DFT results

[hybrid DFT (HSE06)] TlTi11Ge11TaO48 (space group #38): net moment per formula unit = 0.00 μB
[DFT-PBE] Bi2AlRuO6 (space group #148) (remark: another spin order may be lower): magnetic moment = 0.99 μB/formula unit
[MS0] Mg2YFe2 (space group #139) (remark: another spin order may be lower): total magnetic moment = 4.02 μB/formula unit
[DFT (r2SCAN)] Sc12Ni5Bi (space group Immm): net moment per formula unit = 1.46 μB
[r2SCAN+rVV10] defect chalcopyrite CdGa2Se4: total spin moment = 0.00 μB per formula unit
[DFT (LDA)] MnCoNi6 (space group P4/mmm): magnetic moment per formula unit = 8.62 μB
[DFT (LDA)] Fe5Sn (space group P-3m1): magnetic moment = 10.50 μB per formula unit
[r2SCAN+U] Mn2(PO4)F (space group #15): total magnetic moment = 0.00 μB per formula unit